| Crystal | Space group | Functional | Cell volume V [Å³] | Number of formula units Z |
|---|---|---|---|---|
| monoclinic Ba$_{5}$TeS$_{4}$ | C2/m | r2SCAN+rVV10 | 691.8 | 2 |